Computed values

Task: estimate the r²SCAN result for TiSi (space group #63).
Answer: volume of the unit cell 118.0 Å³ and number of atoms in the cell 8

Task: estimate the PET-MAD-S 1.6 (machine-learned potential) result for ZnCdPF (space group #187).
Answer: cell volume V 73.95 Å³, number of formula units Z 1 and volume per atom 18.49 Å³